Calculated properties

At the r2SCAN meta-GGA level, ScNi2Ga (space group P63/mmc) shows a reflectivity for light of wavelength 450 nm of 45 %, a reflectivity for light of wavelength 550 nm of 46 %, a reflectivity for light of wavelength 633 nm of 57 % and a reflectivity for light of wavelength 650 nm of 59 %.
According to r2SCAN meta-GGA, InSi3C3N (space group Pm) has a calculated VBM–CBM gap of 2.64 eV.